Calculated properties

| formula | symmetry | theory | remark | total magnetic moment per formula unit [μB] |
|---|---|---|---|---|
| silver cadmium aluminum telluride (AgCdAlTe<sub>3</sub>) | C222<sub>1</sub>, #20 | HSEsol | - | 0.00 |
| lead tantalum fluoride (PbTaF<sub>7</sub>) | P-1, #2 | r²SCAN | - | 0.00 |
| WCo2Al | Fm-3m | r²SCAN | - | 2.93 |
| AuNi4In3 | P-6m2 | GGA-PBEsol | another spin order may be lower | 1.69 |
| rhodium zinc silicide (Rh<sub>3</sub>Zn<sub>2</sub>Si) | P-3m1, #164 | r²SCAN | - | 0.00 |
| Na3H(OH)2 | Cm | r²SCAN | - | 0.00 |
| lithium chromium nickel oxide (LiCr<sub>4</sub>Ni<sub>3</sub>O<sub>12</sub>) | Im-3, #204 | PBE+U | another spin order may be lower | 13.0 |
| P<sub>2</sub>Pb<sub>2</sub>Se<sub>6</sub> | P2<sub>1</sub>/c, #14 | r2SCAN+rVV10 | - | 0.00 |
| cementite (CFe<sub>3</sub>) | - | r2SCAN+rVV10 | - | 6.90 |
| europium ruthenium boride (EuRu<sub>4</sub>B<sub>4</sub>) | I4<sub>1</sub>/acd, #142 | r²SCAN | - | 5.68 |
| Cs<sub>2</sub>PbSnBi<sub>2</sub> intermetallic | Pnma, #62 | r²SCAN | - | 0.00 |
| Ho2V2O7 | Fd-3m | r2SCAN+U+rVV10 | 4f moments left out | 2.00 |
| tungsten niobium chromium nitride (WNb<sub>2</sub>CrN<sub>4</sub>) | P-3m1, #164 | HSE06 | not the ground state | 1.08 |
| Bi<sub>4</sub>O<sub>4</sub>Sb<sub>7</sub>Ta<sub>20</sub>Y<sub>4</sub> | C2/m, #12 | r2SCAN+rVV10 | - | 0.00 |
| tantalum niobium palladium selenide (TaNb<sub>6</sub>PdSe) | P4/nmm, #129 | rev-vdW-DF2 | - | 0.00 |
| gold copper iron oxide (AuCuFe<sub>2</sub>O<sub>4</sub>) | P-6m2, #187 | HSE12 | another spin order may be lower | 10.00 |